Formula  Symmetry  Method  Result
tetragonal FeCoPt<sub>2</sub>  P4/mmm, no. 123  DFT (r2SCAN)  unscreened Drude plasma energy 6.38 eV; plasmonic FOM (−Re ε/Im ε) at 633 nm 0.04; opaque-surface solar absorptance α<sub>sol</sub> 37 %; T<sub>lum</sub> (film thickness 10 nm) 14 %; hyperbolic spectral bandwidth Δ(ħω) 0.00 eV; mean interband ε″ (800–2500 nm) 21
orthorhombic YCoAl<sub>4</sub>  Pmma, no. 51  DFT (r2SCAN)  unscreened Drude plasma energy 2.21 eV; minimum unscreened plasma energy over polarizations 2.16 eV; lowest plasmon frequency 15.74 eV; plasmonic FOM (−Re ε/Im ε) at 633 nm 0.02; opaque-surface solar absorptance α<sub>sol</sub> 43 %; T<sub>lum</sub> (film thickness 10 nm) 21 %
tetragonal LaRu<sub>4</sub>P<sub>3</sub>  P4/mmm, no. 123  DFT (r2SCAN)  unscreened Drude plasma energy 4.29 eV; minimum unscreened plasma energy over polarizations 3.78 eV; lowest plasmon frequency 20.37 eV; opaque-surface solar absorptance α<sub>sol</sub> 44 %; T<sub>lum</sub> (film thickness 10 nm) 29 %; hyperbolic spectral bandwidth Δ(ħω) 0.00 eV
tetragonal Ta<sub>4</sub>ZnSi  P4/mcc, no. 124  DFT (r2SCAN)  unscreened Drude plasma energy 3.59 eV; minimum unscreened plasma energy over polarizations 3.13 eV; lowest plasmon frequency 20.25 eV; opaque-surface solar absorptance α<sub>sol</sub> 44 %; T<sub>lum</sub> (film thickness 10 nm) 19 %; hyperbolic spectral bandwidth Δ(ħω) 0.00 eV
Sr2NiPtN  P4/mmm  DFT (r2SCAN)  unscreened Drude plasma energy 3.31 eV; minimum unscreened plasma energy over polarizations 1.45 eV; lowest plasmon frequency 4.43 eV; width of the transparency window above the plasmon 0.00 eV; opaque-surface solar absorptance α<sub>sol</sub> 52 %; T<sub>lum</sub> (film thickness 10 nm) 33 %
monoclinic TiIrP  P2<sub>1</sub>/m, no. 11  DFT (r2SCAN)  unscreened Drude plasma energy 1.91 eV; minimum unscreened plasma energy over polarizations 1.23 eV; lowest plasmon frequency 22.95 eV; opaque-surface solar absorptance α<sub>sol</sub> 46 %; T<sub>lum</sub> (film thickness 10 nm) 18 %; hyperbolic spectral bandwidth Δ(ħω) 0.00 eV
Li4RhPdCd2  P-4m2  DFT (r2SCAN)  unscreened Drude plasma energy 5.10 eV; minimum unscreened plasma energy over polarizations 5.04 eV; lowest plasmon frequency 6.25 eV; plasmonic FOM (−Re ε/Im ε) at 633 nm 0.83; opaque-surface solar absorptance α<sub>sol</sub> 30 %; T<sub>lum</sub> (film thickness 10 nm) 33 %
monoclinic Nb<sub>6</sub>RuIr<sub>5</sub>  C2/m, no. 12  DFT (r2SCAN)  unscreened Drude plasma energy 7.01 eV; minimum unscreened plasma energy over polarizations 6.87 eV; lowest plasmon frequency 13.11 eV; opaque-surface solar absorptance α<sub>sol</sub> 35 %; T<sub>lum</sub> (film thickness 10 nm) 12 %; hyperbolic spectral bandwidth Δ(ħω) 0.00 eV
tetragonal Mg<sub>5</sub>Pd<sub>4</sub>Ag  P4/mmm, no. 123  DFT (r2SCAN)  unscreened Drude plasma energy 6.82 eV; minimum unscreened plasma energy over polarizations 6.37 eV; lowest plasmon frequency 13.89 eV; plasmonic FOM (−Re ε/Im ε) at 633 nm 2.1; opaque-surface solar absorptance α<sub>sol</sub> 21 %; T<sub>lum</sub> (film thickness 10 nm) 47 %
tetragonal Ti<sub>2</sub>PdCu<sub>2</sub>  P4/nmm, no. 129  DFT (r2SCAN)  unscreened Drude plasma energy 3.16 eV; minimum unscreened plasma energy over polarizations 1.17 eV; lowest plasmon frequency 13.11 eV; opaque-surface solar absorptance α<sub>sol</sub> 46 %; T<sub>lum</sub> (film thickness 10 nm) 24 %; hyperbolic spectral bandwidth Δ(ħω) 0.00 eV
hexagonal Ti<sub>4</sub>SnC<sub>2</sub>As  P-6m2, no. 187  DFT (r2SCAN)  unscreened Drude plasma energy 3.14 eV; minimum unscreened plasma energy over polarizations 1.55 eV; lowest plasmon frequency 19.71 eV; opaque-surface solar absorptance α<sub>sol</sub> 47 %; T<sub>lum</sub> (film thickness 10 nm) 28 %; hyperbolic spectral bandwidth Δ(ħω) 0.00 eV
monoclinic ScZrRu  C2/m, no. 12  DFT (r2SCAN)  unscreened Drude plasma energy 3.61 eV; minimum unscreened plasma energy over polarizations 3.27 eV; lowest plasmon frequency 12.94 eV; opaque-surface solar absorptance α<sub>sol</sub> 41 %; T<sub>lum</sub> (film thickness 10 nm) 23 %; hyperbolic spectral bandwidth Δ(ħω) 0.00 eV